First-principles data

Within r2SCAN+U, Ni2V2O7 (P21/c) (at 600 K) is found to have a lattice thermal conductivity (κl) along [100] of 3.8 W/m-K, a b-axis lattice thermal conductivity of 4.4 W/m-K and a κL along c of 4.2 W/m-K.
O9P3Pd (P-1) (300 K) was studied in r2SCAN, where its lattice thermal conductivity (κl) along [100] equals 4.4 W/m-K, its b-axis lattice thermal conductivity equals 4.0 W/m-K and its κL along c equals 5.5 W/m-K.
Within r2SCAN+U, perovskite CrLuO3 (600 K) is found to have a lattice component of thermal conductivity (κl) of 3.8 W/m-K, an isotopically pure lattice thermal conductivity of 3.8 W/m-K, a lattice contribution to the thermal conductivity with 100 nm grains of 2.8 W/m-K, a lattice heat diffusivity of 1.1 mm²/s, an isochoric heat capacity Cv of 3.60 MJ/(m³ K) and a Cv-weighted anharmonic phonon linewidth as % of frequency of 3.4.
AlAs3In2 (I-4m2) (600 K) was studied in r2SCAN+rVV10, where its lattice thermal conductivity (κl) along [100] equals 8.6 W/m-K, its b-axis lattice thermal conductivity equals 8.6 W/m-K and its κL along c equals 5.5 W/m-K.
Within r2SCAN+rVV10, In2Se4Te (I4/m) (600 K) is found to have a lattice component of thermal conductivity (κl) of 1.6 W/m-K, an isotopically pure lattice thermal conductivity of 1.6 W/m-K, a lattice contribution to the thermal conductivity with 100 nm grains of 1.2 W/m-K, a lattice heat diffusivity of 1.1 mm²/s, an isochoric heat capacity Cv of 1.44 MJ/(m³ K) and a Cv-weighted anharmonic phonon linewidth as % of frequency of 4.5.
Within r2SCAN, Rb2GeSi3O9 (P63/m) (at 600 K) is found to have a lattice thermal conductivity (κl) along [100] of 2.1 W/m-K, a b-axis lattice thermal conductivity of 2.1 W/m-K and a κL along c of 3.2 W/m-K.
Within r2SCAN, CaCs4F12Mg3 (R-3m) (300 K) is found to have a lattice thermal conductivity (κl) along [100] of 1.6 W/m-K, a b-axis lattice thermal conductivity of 1.6 W/m-K and a κL along c of 2.4 W/m-K.
Mg2Nb2NiO8 (C2/c) (600 K) was studied in r2SCAN+U, where its lattice component of thermal conductivity (κl) equals 3.2 W/m-K, its isotopically pure lattice thermal conductivity equals 3.2 W/m-K, its lattice contribution to the thermal conductivity with 100 nm grains equals 2.8 W/m-K, its lattice heat diffusivity equals 0.93 mm²/s, its isochoric heat capacity Cv equals 3.48 MJ/(m³ K) and its Cv-weighted anharmonic phonon linewidth as % of frequency equals 3.9.
BaCa5Te6 (C2/m) (at 300 K) was studied in r2SCAN+rVV10, where its lattice thermal conductivity (κl) along [100] equals 4.5 W/m-K, its b-axis lattice thermal conductivity equals 4.0 W/m-K and its κL along c equals 4.7 W/m-K.
Li5GaO4 (Pbca) (at 300 K) was studied in r2SCAN, where its lattice component of thermal conductivity (κl) equals 6.2 W/m-K, its isotopically pure lattice thermal conductivity equals 6.2 W/m-K, its lattice contribution to the thermal conductivity with 100 nm grains equals 4.1 W/m-K, its lattice heat diffusivity equals 2.0 mm²/s, its isochoric heat capacity Cv equals 3.15 MJ/(m³ K) and its Cv-weighted anharmonic phonon linewidth as % of frequency equals 2.2.
CSY2 (R-3m) (300 K) was studied in r2SCAN, where its lattice component of thermal conductivity (κl) equals 12 W/m-K, its isotopically pure lattice thermal conductivity equals 12 W/m-K, its lattice contribution to the thermal conductivity with 100 nm grains equals 8.1 W/m-K, its lattice heat diffusivity equals 6.4 mm²/s, its isochoric heat capacity Cv equals 1.91 MJ/(m³ K) and its Cv-weighted anharmonic phonon linewidth as % of frequency equals 1.5.
BaGeSe3 (Cmce) (300 K) was studied in r2SCAN+rVV10, where its lattice thermal conductivity (κl) along [100] equals 0.76 W/m-K, its b-axis lattice thermal conductivity equals 0.60 W/m-K and its κL along c equals 0.60 W/m-K.
Sr2TeF2 (I4/mmm) (at 300 K) was studied in r2SCAN, where its lattice component of thermal conductivity (κl) equals 4.0 W/m-K, its isotopically pure lattice thermal conductivity equals 4.1 W/m-K, its lattice contribution to the thermal conductivity with 100 nm grains equals 3.0 W/m-K, its lattice heat diffusivity equals 2.4 mm²/s, its isochoric heat capacity Cv equals 1.70 MJ/(m³ K) and its Cv-weighted anharmonic phonon linewidth as % of frequency equals 2.0.
Tb3Si2S8I (C2/c) (at 600 K) was studied in r2SCAN, where its lattice thermal conductivity (κl) along [100] equals 0.43 W/m-K, its b-axis lattice thermal conductivity equals 0.52 W/m-K and its κL along c equals 0.61 W/m-K.
GaMg2N4Ta (Pmn2_1) (600 K) was studied in r2SCAN, where its lattice thermal conductivity (κl) along [100] equals 26 W/m-K, its b-axis lattice thermal conductivity equals 17 W/m-K and its κL along c equals 20 W/m-K.
CdO (P6_3mc) (300 K) was studied in r2SCAN, where its lattice thermal conductivity (κl) along [100] equals 10 W/m-K, its b-axis lattice thermal conductivity equals 10 W/m-K and its κL along c equals 9.4 W/m-K.
KO2Sc (R-3m) (600 K) was studied in r2SCAN, where its lattice thermal conductivity (κl) along [100] equals 5.3 W/m-K, its b-axis lattice thermal conductivity equals 5.3 W/m-K and its κL along c equals 3.4 W/m-K.
Ba6IrP2Br3 (C2/m) (at 600 K) was studied in r2SCAN+rVV10, where its lattice component of thermal conductivity (κl) equals 0.72 W/m-K, its isotopically pure lattice thermal conductivity equals 0.72 W/m-K, its lattice contribution to the thermal conductivity with 100 nm grains equals 0.64 W/m-K, its lattice heat diffusivity equals 0.62 mm²/s, its isochoric heat capacity Cv equals 1.15 MJ/(m³ K) and its Cv-weighted anharmonic phonon linewidth as % of frequency equals 4.8.
Within r2SCAN, CaPtTeO6 (P312) (at 300 K) is found to have a lattice thermal conductivity (κl) along [100] of 19 W/m-K, a b-axis lattice thermal conductivity of 19 W/m-K and a κL along c of 5.5 W/m-K.
Within r2SCAN, BaCoCu2Se4 (Ama2) (300 K) (remark: metallic, and in good metals electrons carry most of the heat; the lattice part leaves out scattering by electrons, so may be too high) is found to have a lattice component of thermal conductivity (κl) of 1.4 W/m-K, an isotopically pure lattice thermal conductivity of 1.4 W/m-K, a lattice contribution to the thermal conductivity with 100 nm grains of 1.0 W/m-K, a lattice heat diffusivity of 0.84 mm²/s, an isochoric heat capacity Cv of 1.62 MJ/(m³ K) and a Cv-weighted anharmonic phonon linewidth as % of frequency of 2.5.
BaCu3O4 (Cmmm) (300 K) was studied in r2SCAN, where its lattice component of thermal conductivity (κl) equals 5.6 W/m-K, its isotopically pure lattice thermal conductivity equals 5.6 W/m-K, its lattice contribution to the thermal conductivity with 100 nm grains equals 4.4 W/m-K, its lattice heat diffusivity equals 2.4 mm²/s, its isochoric heat capacity Cv equals 2.31 MJ/(m³ K) and its Cv-weighted anharmonic phonon linewidth as % of frequency equals 2.8.
Within r2SCAN, Ca5Ga6O14 (Cmc2_1) (600 K) is found to have a lattice component of thermal conductivity (κl) of 1.6 W/m-K, an isotopically pure lattice thermal conductivity of 1.6 W/m-K, a lattice contribution to the thermal conductivity with 100 nm grains of 1.5 W/m-K, a lattice heat diffusivity of 0.55 mm²/s, an isochoric heat capacity Cv of 2.83 MJ/(m³ K) and a Cv-weighted anharmonic phonon linewidth as % of frequency of 6.6.
Experiment gives Si0.75Ge0.25 (alloy, amorphous) a thermal conductivity of 0.76 W/(m K) (298 K, sputtered film, out-of-plane) and a thermal conductivity of 0.76 W/(m K) (film, differential 3-omega). GeSi3 (P-4m2) (at 300 K) was studied in r2SCAN, where its lattice thermal conductivity (κl) along [100] equals 92 W/m-K, its b-axis lattice thermal conductivity equals 92 W/m-K and its κL along c equals 70 W/m-K.
Within r2SCAN, Ca7Mg2N6 (C2/m) (300 K) is found to have a lattice component of thermal conductivity (κl) of 2.3 W/m-K, an isotopically pure lattice thermal conductivity of 2.3 W/m-K, a lattice contribution to the thermal conductivity with 100 nm grains of 2.0 W/m-K, a lattice heat diffusivity of 1.1 mm²/s, an isochoric heat capacity Cv of 2.14 MJ/(m³ K) and a Cv-weighted anharmonic phonon linewidth as % of frequency of 7.8.
Within r2SCAN, Y6UO12 (R-3) (at 300 K) is found to have a lattice thermal conductivity (κl) along [100] of 4.4 W/m-K, a b-axis lattice thermal conductivity of 4.4 W/m-K and a κL along c of 5.7 W/m-K.
Within r2SCAN, HfFeIrGa (F-43m) (at 600 K) is found to have a lattice component of thermal conductivity (κl) of 5.5 W/m-K, an isotopically pure lattice thermal conductivity of 5.6 W/m-K, a lattice contribution to the thermal conductivity with 100 nm grains of 4.3 W/m-K, a lattice heat diffusivity of 2.0 mm²/s, an isochoric heat capacity Cv of 2.79 MJ/(m³ K) and a Cv-weighted anharmonic phonon linewidth as % of frequency of 1.1.
Within r2SCAN, Na3SbO4 (P2/c) (at 300 K) is found to have a lattice thermal conductivity (κl) along [100] of 3.3 W/m-K, a b-axis lattice thermal conductivity of 2.6 W/m-K and a κL along c of 4.0 W/m-K.
Within r2SCAN, CaCTeO5 (Pbca) (at 300 K) is found to have a lattice thermal conductivity (κl) along [100] of 1.7 W/m-K, a b-axis lattice thermal conductivity of 2.0 W/m-K and a κL along c of 1.5 W/m-K.
Mn2VO5 (C2/c) (at 600 K) was studied in r2SCAN+U, where its lattice component of thermal conductivity (κl) equals 2.2 W/m-K, its isotopically pure lattice thermal conductivity equals 2.2 W/m-K, its lattice contribution to the thermal conductivity with 100 nm grains equals 2.0 W/m-K, its lattice heat diffusivity equals 0.71 mm²/s, its isochoric heat capacity Cv equals 3.10 MJ/(m³ K) and its Cv-weighted anharmonic phonon linewidth as % of frequency equals 7.5.
PdS3Si (C2/m) (300 K) was studied in r2SCAN+rVV10, where its lattice component of thermal conductivity (κl) equals 19 W/m-K, its isotopically pure lattice thermal conductivity equals 20 W/m-K, its lattice contribution to the thermal conductivity with 100 nm grains equals 11 W/m-K, its lattice heat diffusivity equals 11 mm²/s, its isochoric heat capacity Cv equals 1.69 MJ/(m³ K) and its Cv-weighted anharmonic phonon linewidth as % of frequency equals 0.60.
Within r2SCAN, Rb3V5O14 (P31m) (at 300 K) is found to have a lattice thermal conductivity (κl) along [100] of 1.3 W/m-K and a b-axis lattice thermal conductivity of 1.3 W/m-K.
AsNi3O8V (C2/m) (600 K) was studied in r2SCAN+U, where its lattice thermal conductivity (κl) along [100] equals 5.4 W/m-K, its b-axis lattice thermal conductivity equals 6.2 W/m-K and its κL along c equals 6.8 W/m-K.